First-principles data

Task: estimate the GGA-PBEsol result for InGaN2 [P3m1].
Answer: cell volume 53.41 Å³ and number of formula units Z 1

Q: What does r²SCAN+rVV10 give for CdBr2 [P63mc]?
A: The cell volume (6 atoms) is 172.4 Å³.

Q: What does GGA-PBE give for SnBi2S3 [Immm]?
A: The cell volume (Z = 2) is 303.8 Å³.

Q: What does SevenNet-0+D3(BJ) (machine-learned potential) give for PbP2O6F2 [P-3] (remark: doubtful: it relaxed to a cell whose proportions differ from the given one's by over 8%)?
A: The cell volume is 169.5 Å³ and the number of formula units Z is 1.